compound	symmetry	functional	energy above the hull (EAH) [meV atom⁻¹]	cohesive energy [eV per atom]	electronic DOS g(EF) [per eV per atom]	γ_band [mJ/(mol K²)]	density ρ [g/cm³]	ΔEf with SOC [eV per atom]
Rh-Pt-Al compound RhPt2Al2	Cmmm	DFT-r2SCAN	43	5.76	0.21	2.50	12.58	-0.939